Calculated properties

* Ba1 O8 Sn1 V2 [#164], with the lattice vectors of BaTiV<sub>2</sub>O<sub>8</sub>: HSE12 calculated bandgap energy 5.44 eV
* Co2Ru2GeSi [P4mm]: WC calculated bandgap energy 0.00 eV
* Se3 Ta2 [#11], (001) in-plane biaxial strain of -1.5%: HSE06 calculated bandgap energy 0.00 eV
* Mg1 N4 Ti3 [#65]: HSE06 calculated bandgap energy 0.00 eV
* Ga4 La1 Y3 [#123]: r2SCAN calculated bandgap energy 0.00 eV
* RbHBrI [Pm], on the lattice of CsHBrI: DD-RSH-CAM calculated bandgap energy 6.39 eV
* pyrochlore Ca<sub>2</sub>Ta<sub>2</sub>O<sub>7</sub>: HSE06 calculated bandgap energy 3.77 eV
* Ga2TeS2 [I41md]: HSE06 calculated bandgap energy 3.01 eV
* Ti2I3Cl [Pmn21]: HSE06 calculated bandgap energy 2.50 eV
* Ga3 Ni1 Rh2 Zr3 [#189]: r2SCAN calculated bandgap energy 0.00 eV
* Nb1 Ru2 Sc1 [#123]: r2SCAN calculated bandgap energy 0.00 eV
* half-Heusler LiAlGe: HSE06 calculated bandgap energy 0.42 eV
* Cs1 O3 Rb1 Sn2 [#166], shear strain of +2.4% between the [1-100] and [0001] directions: r2SCAN calculated bandgap energy 1.39 eV
* O6 Pu1 Rb1 Se1 [#1]: HSE06 calculated bandgap energy 2.97 eV
* ZnHfN2 [I-42d]: LDA calculated bandgap energy 2.12 eV
* Ba3 Ca1 Sn2 [#72]: HSE06 calculated bandgap energy 0.45 eV
* Mg1 Te3 Zn2 [#9]: evGW0 calculated bandgap energy 3.07 eV
* In7 Lu1 Se20 [#8]: HSE06 calculated bandgap energy 1.49 eV
* Ca1 Cu1 Mg30 O32 [#123]: r2SCAN+U calculated bandgap energy 2.15 eV
* Ba2AgAl4Si3 [P-4m2]: r2SCAN calculated bandgap energy 0.00 eV
* Br1 Co1 O1 [#59]: HSE06 calculated bandgap energy 2.19 eV
* Ag3 P1 Se4 [#218]: HSE06 calculated bandgap energy 0.95 eV
* KAgO2 [Cmcm]: HSE06 calculated bandgap energy 2.63 eV
* LaGaBr4 [C2/m]: HSE06 calculated bandgap energy 3.19 eV